Simulation summary

CuCrGeS4 (Imma) by DFT (r2SCAN) => site-averaged Cr spin moment (incl. induced contributions) 3 μB
Na2ZnMn2O6 (sodium zinc manganese oxide) (C2/m) by r²SCAN+U => site-averaged Mn spin moment (incl. induced contributions) 3 μB
LiTl3Mn2Cl9 (P-3m1) by DFT (r2SCAN) => site-averaged Mn spin moment (incl. induced contributions) 4.49 μB
KCdCrF6 (potassium cadmium chromium fluoride) (P-31c) by r²SCAN+U => site-averaged Cr spin moment (incl. induced contributions) 3 μB
Fe2(HPO3)3 (ferric phosphite) (P6_3/m) by r²SCAN+U => site-averaged Fe spin moment (incl. induced contributions) 5 μB
RhPd4Pt4 (I4/mmm) by DFT (r2SCAN) => site-averaged Rh spin moment (incl. induced contributions) 1.08 μB, site-averaged Pd spin moment (incl. induced contributions) 0.44 μB, site-averaged Pt spin moment (incl. induced contributions) 0.46 μB
ZnMnSnF6 (P-31c) by r²SCAN+U => site-averaged Mn spin moment (incl. induced contributions) 5 μB
ScTiGa intermetallic (P4/nmm) by DFT (r2SCAN) => site-averaged Ti spin moment (incl. induced contributions) 0.84 μB